{"formula": "amorphous Al59La23Ti18 oxide", "xc": "r²SCAN+rVV10", "remark": "a learned potential made the glass", "ρ [g/cm^3]": 4.214, "Young modulus [GPa]": 115.481, "⟨CN_cation⟩": 5.265, "avg. bond length [Å]": 2.052, "formation energy relative to the pure elements [eV atom⁻¹]": -3.396}
{"formula": "Mo3Cs2Te4", "sg": "Pm-3m", "xc": "r2SCAN", "mass density [g/cm^3]": 5.37, "ΔE vs. competing phases [meV atom⁻¹]": 122, "atomisation energy per atom [eV atom⁻¹]": 3.64}